Computed values

rVV10 run on BrClPb (P3m1) finished: unit cell volume = 99.29 Å³, number of formula units Z = 1
PBEsol run on 4H-zinc sulphide finished: unit cell volume = 155.3 Å³, number of formula units Z = 4
r²SCAN run on AuFeI4 (I-4) finished: unit cell volume = 467.8 Å³, number of formula units Z = 2, volume per atom = 38.98 Å³
r²SCAN run on Ti2Ru2Pt2Al (I4/mmm) finished: unit cell volume (Z = 2) = 205.0 Å³, volume per atom = 14.64 Å³
r²SCAN+rVV10 run on α-Ta5Si3 (I4/mcm) finished: unit cell volume (32 atoms) = 502.1 Å³, volume per atom = 15.69 Å³
r²SCAN run on F3PY2 (Cmmm) finished: unit cell volume = 286.6 Å³, number of atoms in the cell = 12
LDA run on WMo2VSO7 (Cm) finished: unit cell volume (24 atoms) = 281.3 Å³
SevenNet-0 (machine-learned potential) run on MgCdS2 (P4/mmm) finished: unit cell volume = 78.28 Å³, number of formula units Z = 1, volume per atom = 19.57 Å³
PET-MAD-S 1.6 (machine-learned potential) run on MoO4Ta (P21/c) finished: unit cell volume = 136.3 Å³, number of formula units Z = 2
r²SCAN run on Cr2InTi (P4mm) finished: unit cell volume (8 atoms) = 130.6 Å³
r²SCAN+U run on Co2FeOsO6 (R3) finished: unit cell volume (hexagonal axes) = 311.7 Å³, number of formula units Z = 3, volume per atom = 10.39 Å³
r²SCAN+U run on CoKO2 (P63/mmc) finished: unit cell volume = 87.92 Å³, number of formula units Z = 2
PET-MAD-S 1.6 (machine-learned potential) run on GaHfTl2 (Fmmm) finished: unit cell volume = 345.2 Å³, number of atoms in the cell = 16
PBEsol run on Y2TaN3O (Immm) finished: unit cell volume (Z = 2) = 187.4 Å³
PET-OMAD-S (machine-learned potential) run on Al5As4B2Bi3 (R3m) finished: unit cell volume (hexagonal axes) = 984.1 Å³, number of formula units Z = 3
r²SCAN+rVV10 run on C2H2Cl4 (P212121) finished: unit cell volume = 1114 Å³, number of atoms in the cell = 64
SevenNet-0 (machine-learned potential) run on Sc2PSbO8 (Cmmm) finished: unit cell volume = 262.0 Å³, number of atoms in the cell = 24, volume per atom = 10.92 Å³
r²SCAN+D3(BJ)-ATM run on LaAgOTe (P3m1) finished: unit cell volume = 102.8 Å³, number of atoms in the cell = 4
r²SCAN run on GaO6RuSr2 (P4/mmm) finished: unit cell volume = 119.1 Å³, number of formula units Z = 1, volume per atom = 11.91 Å³
r²SCAN+rVV10 run on Br3ClRb2Sn (Immm) finished: unit cell volume (Z = 2) = 537.6 Å³
PBEsol run on Bi3Cs5Sr2 (I4/mmm) finished: unit cell volume = 982.6 Å³, number of formula units Z = 2, volume per atom = 49.13 Å³
HSE06 run on Cu2GeS3 (copper germanium sulfide) (Imm2) finished: unit cell volume = 223.6 Å³, number of atoms in the cell = 12
PBE+U run on S8TiZr3 (Pmm2) finished: unit cell volume = 244.0 Å³, number of formula units Z = 1, volume per atom = 20.34 Å³
BEEF-vdW run on Hf2RuGe2 (P4/mbm) finished: unit cell volume (10 atoms) = 173.2 Å³